Simulation summary

[r²SCAN] LaYO3 in P-6m2: hole mass (harmonic mean over directions) = 1.635 m_e
[r²SCAN] alpha-TiAu: highest phonon frequency = 287 cm-1, mean phonon frequency = 162 cm-1, Debye temperature of the mean phonon frequency = 311 K, widest phonon gap = 49 cm-1, zero point energy = 30.1 meV/atom, isochoric specific heat at 298 K = 0.192 J/(g K)